Simulation summary

Formula, Space group, System, Functional, Remark, Total magnetic moment per cell [μB], Maximum site-projected spin moment [μB]
ZnSiN2, P3m1, "Ag substituting for Zn, 25% Ag", PBE+D3+U, doubtful, 0.999, 0.184